crystal  symmetry  method  result
monoclinic Cs₄P₂Se₉  C2/c  perturbation theory (r²SCAN)  electronic permittivity, as AMSET was given it 4.5
rhombohedral Al₃AgCs₂F₁₂  R-3m  r²SCAN  volume 14.7 Å³/atom